Ba₂NiSi in Pmmn
functional: DFT-r2SCAN
volume of the unit cell (Z = 2): 237.4 Å³

MnGa2Al6 in P-62m
functional: PET-OMat-S (machine-learned potential)
volume of the unit cell (9 atoms): 143.8 Å³
volume per atom: 15.98 Å³